Simulation summary

When orthorhombic SiSe2 [Ibam] is calculated with r²SCAN+rVV10, the S11 at 0 K is 183 1/TPa, the S22 at 0 K is 206.8 1/TPa, the S33 at 0 K is 10.9 1/TPa, the S12 at 0 K is -154.3 1/TPa, the S13 at 0 K is 11.7 1/TPa and the S23 at 0 K is -14.4 1/TPa.